DFT results

When trimanganese silicide (Mn3Si) (Fm-3m) is calculated with PET-OMat-S (machine-learned potential), the volume of the unit cell (16 atoms) is 177.4 Å³. When Ge2BiGaS5 (P3m1) is calculated with DFT (LDA), the volume of the unit cell (Z = 1) is 178.6 Å³. We ran MACE-MPA-0 (machine-learned potential) on Ti4W5 (I4/mmm) and found that its volume of the conventional unit cell (Z = 2) is 294.2 Å³. When In3GaS4 (I-42m) is calculated with DFT-PBEsol, the unit cell volume is 371.8 Å³ and the number of formula units Z is 2.